compound	symmetry	case	method	remark	result
CdHgSeS	Cc	-	HISS	-	reciprocal of the direction-averaged inverse hole effective mass 0.278 m_e; mixing energy relative to CdHgSe2 and CdHgS2 in the I-42d structure 3.433 meV per atom
Ga4AlBP6	P3m1	-	PBEsol	-	reciprocal of the direction-averaged inverse hole effective mass 0.244 m_e; G_VRH 54.87 GPa; isotropic Young's modulus in the Voigt–Reuss–Hill (VRH) scheme 137.3 GPa; second-order elastic constant C11 165.9 GPa; second-order elastic constant C12 55.12 GPa
B2PAs	R3m	under biaxial strain of +2.4% in the (10-10) plane, other dimensions fixed	WC	-	reciprocal of the direction-averaged inverse hole effective mass 0.260 m_e
Pb4CdS4Te	I4/m	+1% uniaxial deformation along [100]	PBEsol	doubtful	reciprocal of the direction-averaged inverse hole effective mass 0.442 m_e
CaZn3Te4	P-4m2	-	mBJ	-	reciprocal of the direction-averaged inverse hole effective mass 0.779 m_e
CdNi2Br6	P-31m	-	r²SCAN+rVV10	-	reciprocal of the direction-averaged inverse hole effective mass 0.920 m_e; G_VRH 12.44 GPa; isotropic Young's modulus in the Voigt–Reuss–Hill (VRH) scheme 32.10 GPa; second-order elastic constant C11 77.49 GPa; second-order elastic constant C12 25.43 GPa; second-order elastic constant C13 9.10 GPa
CuAlSiO4	Imma	-	r²SCAN	doubtful	reciprocal of the direction-averaged inverse hole effective mass 2.223 m_e
Ca3GaAsO3	P63/mmc	-	BLYP	-	reciprocal of the direction-averaged inverse hole effective mass 0.558 m_e
InAsS4	I-4	-	r²SCAN	-	reciprocal of the direction-averaged inverse hole effective mass 0.973 m_e
Na2PtS2	Immm	-	SCAN	-	reciprocal of the direction-averaged inverse hole effective mass 1.124 m_e
La2AgAuO4	P-1	+2% uniaxial deformation along [010]	r²SCAN-L	doubtful	reciprocal of the direction-averaged inverse hole effective mass 0.908 m_e
AlGaP2Te4Se4	P1	-0.5% uniaxial deformation along [100]	HISS	doubtful	reciprocal of the direction-averaged inverse hole effective mass 0.478 m_e